Computed values

- Cu3Au3Ta2Te8 [R3m, #160]: r2SCAN meta-GGA total magnetic moment 0.00 μB/formula unit
- Y2CF2 [P-3m1, #164]: r2SCAN meta-GGA magnetic moment 0.00 μB/formula unit